We ran r2SCAN on Y4ScIr5 (space group P4/mmm) and found that its bulk modulus B0 is 146 GPa.